Calculated properties

Task: estimate the DFT (r2SCAN) result for a neutral germanium-site vacancy (VGe) in ScPdGe (space group P6̄2m) (Wyckoff 1a, (x, y, z) = (0, 0, 0), Ge-rich chemical potentials).
Answer: energy of formation 1.60 eV

Q: What does hybrid DFT (HSE06) give for the Ag₇In₃ (110) surface (space group C2/m) (8.1 Å thick film)?
A: The calculated bandgap is 0.00 eV.

Q: What does r²SCAN+U give for BaNiRuO6 (space group C2)?
A: The per-atom electron population of the occupied O(2p) states is 4.9 and the centre of gravity of the occupied O 2p states with respect to the top of the valence band is -3.03 eV.

Q: What does PET-OMat-S (machine-learned potential) give for MnPtCu₂ (space group I4/mmm) ([110] axis strained uniaxially by +1.5%)?
A: The lowest zone-center optical phonon frequency (negative if imaginary) is 139.2 cm-1.

Task: estimate the DFT (r2SCAN) result for WCoPt₂ (space group I4/mmm).
Answer: λ_dip (reflectance) 660 nm and reflectivity at the dip 57 %

Task: estimate the HSE06 with spin–orbit coupling result for IrAsP (space group P21/c).
Answer: intrinsic electrical conductivity divided by the relaxation time at 600 K 1.9e-05 ×10¹⁸ per Ω m s and intrinsic electrical conductivity divided by the relaxation time at 900 K 0.0027 ×10¹⁸ per Ω m s

Task: estimate the r²SCAN+rVV10 result for SrMgSb₂ (space group Pnma).
Answer: Im ε_inter at ħω = 3 eV 14 and Im ε_inter at ħω = 5 eV 8.5

Task: estimate the r²SCAN with spin–orbit coupling result for Ba₂BiInS₅ (space group Cmc2₁).
Answer: undoped thermopower at 900 K with ∇T along a -479 uV/K and undoped c-axis Seebeck coefficient at 900 K 818 uV/K

Q: What does DFT (r2SCAN) give for Y₃PdPtAgIn₃ (space group P6̄)?
A: The principal EFG component Vzz at the Y site is 4.57 ×10²¹ V/m², the EFG asymmetry parameter η at the Y site is 0.19, the principal EFG component Vzz at the Pd site is 17.4 ×10²¹ V/m², the EFG asymmetry parameter η at the Pd site is 0.00, the Pd quadrupolar coupling magnitude is 277 MHz and the max. NQR freq. (Pd) is 83.1 MHz.

Task: estimate the DFT (r2SCAN) result for HfMnFe₄ (space group F4̄3m).
Answer: spontaneous magnetization 1.67 T and spin polarisation at the Fermi level 3 %

Task: estimate the HSE06 with spin–orbit coupling result for electrons in Ba5SrTe6 (space group C2/m).
Answer: peak thermoelectric power factor per relaxation time at 300 K 10 ×10¹⁰ W/(m K² s), peak thermoelectric power factor per relaxation time at 600 K 26 ×10¹⁰ W/(m K² s) and peak thermoelectric power factor per relaxation time at 900 K 45 ×10¹⁰ W/(m K² s)

Task: estimate the r²SCAN+rVV10 result for C₁₆H₁₃NO₂ (space group P1̄).
Answer: E_hull 228 meV atom⁻¹, cohesive energy 5.21 eV/atom and theoretical density 1.45 g cm⁻³